First-principles data

According to HSE06 hybrid DFT, the (001) surface of YAsTe (space group Pnma) (ending in Y over Te, from the bulk band edges) has a surface electron affinity (EA) of 3.89 eV. At the r2SCAN with spin–orbit coupling level, CB electrons in monoclinic Cu₂GeO₃ (space group Cc) (remark: The undoped crystal's own electrons and holes change the coefficient by 10 μV/K or more up to 10¹⁸ per cm³ at 300 K, up to 10¹⁹ at 600 K and up to 10²⁰ at 900 K, and the second set's often at heavier doping and lower temperature too. Those values hang on the gap, and on giving electrons and holes the same relaxation time. r2SCAN usually makes a gap too narrow. HSE06 gives these bands a gap of 1.53 eV) shows a Seebeck coefficient α for a doping density of 1e+18/cm³ at 300 K of -443 uV/K, a Seebeck coefficient α for a doping density of 1e+19/cm³ at 300 K of -259 uV/K, a Seebeck coefficient α for a doping density of 1e+20/cm³ at 300 K of -94 uV/K and a Seebeck coefficient α for a doping density of 1e+21/cm³ at 300 K of -21 uV/K. According to r2SCAN+U+rVV10, AgMnCl4 (space group C2/c) has a ΔHf of -1.03 eV per atom. According to r2SCAN meta-GGA, triclinic Ni₃Pd₅Se₂ (space group P1) has a calculated density of 10.11 g/cm³, an energy relative to competing phases of 117 meV/atom, an energy of cohesion of 4.01 eV per atom and a total DOS at the Fermi energy of 0.77 per eV per atom. At the r2SCAN meta-GGA level, orthorhombic MgIn₄Ga (space group Pmmm) shows an In 5s PDOS at EF (states/eV/In atom) of 0.11, an In 5p PDOS at EF (states/eV/In atom) of 0.32, a Ga 4s PDOS at EF (states/eV/Ga atom) of 0.12 and a Ga 4p PDOS at EF (states/eV/Ga atom) of 0.24. At the r2SCAN meta-GGA level, trigonal RaMg₂Sb₂ (space group P3̄m1) shows a shear modulus G of 26 GPa and a Young's modulus (Y) of 64 GPa. At the r2SCAN meta-GGA level, tetragonal LaCo₂Ge₂ (space group P4/nmm) shows a mean atomic volume of 17.1 Å³/atom. According to DFT (PBEsol), Au6AgIn3 (space group P21/m) has an electronic DOS in a window of about ±0.4 eV centered on the Fermi energy of 0.300 states/eV per atom. At the r2SCAN meta-GGA level, monoclinic Rh₃SnTe₅ (space group P2/m) shows a main component Vzz of the EFG tensor at Sn of 18.6 ×10²¹ V/m² and a tin electric field gradient (EFG) asymmetry parameter of 0.04. At the r2SCAN meta-GGA level, tetragonal TaW₄Si₁₀ (space group I4/mmm) shows a mean atomic volume of 13.6 Å³/atom. At the r2SCAN with spin–orbit coupling level, hole carriers in orthorhombic Mg₂InVN₄ (space group Pmn2₁) shows a maximum power factor per unit relaxation time (PF/τ) at 300 K of 15 ×10¹⁰ W/(m K² s), a maximum power factor per unit relaxation time (PF/τ) at 600 K of 27 ×10¹⁰ W/(m K² s) and a maximum power factor per unit relaxation time (PF/τ) at 900 K of 36 ×10¹⁰ W/(m K² s). At the r2SCAN with HSE06 band edges level, an Al atom occupying a Hf lattice site in trigonal Cs₂HfF₆ (space group P3̄m1) (remark: further charges may be stable) shows a number of singly occupied orbitals in the 0 charge state of 1 and a number of singly occupied orbitals in the -1 charge state of 0.00. According to r2SCAN+U, monoclinic CoV₂O₆ (space group P2₁/c) has a C11 of 177 GPa, a C12 of 92.0 GPa, a C13 of 83.6 GPa, a C22 of 149 GPa, a C23 of 76.2 GPa and a C33 of 297 GPa. At the r2SCAN with spin–orbit coupling level, Sn2Sb2Te4S (space group P-3m1) (remark: The undoped crystal's own electrons and holes change the coefficient by 10 μV/K or more up to 10¹⁸ per cm³ at 300 K, up to 10¹⁹ at 600 K and up to 10²⁰ at 900 K, and the second set's often at heavier doping and lower temperature too. Those values hang on the gap, and on giving electrons and holes the same relaxation time. r2SCAN usually makes a gap too narrow. HSE06 gives these bands a gap of 0.11 eV) shows a S_undoped(300 K) with DOS scattering of 16 uV/K, a S_undoped(600 K) with DOS scattering of 14 uV/K and a S_undoped(900 K) with DOS scattering of 13 uV/K. At the r2SCAN with spin–orbit coupling level, CB electrons in monoclinic Li₃TaO₄ (space group P2/c) shows a Seebeck coefficient α for a doping density of 1e+18/cm³ at 600 K of -782 uV/K, a Seebeck coefficient α for a doping density of 1e+19/cm³ at 600 K of -584 uV/K, a Seebeck coefficient α for a doping density of 1e+20/cm³ at 600 K of -385 uV/K and a Seebeck coefficient α for a doping density of 1e+21/cm³ at 600 K of -188 uV/K. According to r2SCAN meta-GGA, tetragonal BaMg₂IrGa (space group P4/mmm) has a per-atom electron population of the occupied Ba(5p) states of 6.0, an occupied Ba 5p band centre relative to EF of -14.33 eV, a per-atom electron population of the occupied Ir(5d) states of 8.5, an occupied Ir 5d band centre relative to EF of -2.71 eV, a per-atom electron population of the occupied Ga(4s) states of 1.5 and an occupied Ga 4s band centre relative to EF of -6.24 eV.